| crystal | space group | functional | result |
|---|---|---|---|
| Hf2ZnGe2 | C2/m | r2SCAN | energy above hull (E_hull) 48 meV/atom; cohesive energy E_c 4.90 eV atom⁻¹; electronic density of states at the Fermi level N(E_F) 0.21 per eV per atom; bare electronic specific heat coefficient γ 2.50 mJ/(mol K²); theoretical density 10.91 g/cm3; energy of formation including the spin-orbit interaction -0.508 eV atom⁻¹ |
| Y8RhGa2 | C2/m | r2SCAN | energy above hull (E_hull) 80 meV/atom; cohesive energy E_c 4.41 eV atom⁻¹; electronic density of states at the Fermi level N(E_F) 0.70 per eV per atom; bare electronic specific heat coefficient γ 18.0 mJ/(mol K²); theoretical density 5.36 g/cm3 |
| ScMg3Au12 | P4/mmm | r2SCAN | energy above hull (E_hull) 57 meV/atom; cohesive energy E_c 3.56 eV atom⁻¹; electronic density of states at the Fermi level N(E_F) 0.34 per eV per atom; bare electronic specific heat coefficient γ 13.0 mJ/(mol K²); theoretical density 14.67 g/cm3; energy of formation including the spin-orbit interaction -0.432 eV atom⁻¹ |
| Dy6FeTe2 | P-62m | r²SCAN+rVV10 | constant-volume heat capacity at 50 K 121.5 J/(mol K); constant-volume heat capacity at 100 K 187.2 J/(mol K); constant-volume heat capacity at 200 K 214.2 J/(mol K); constant-volume heat capacity at 298 K 219.6 J/(mol K); constant-volume heat capacity at 600 K 223.2 J/(mol K); constant-volume heat capacity at 1000 K 224.1 J/(mol K) |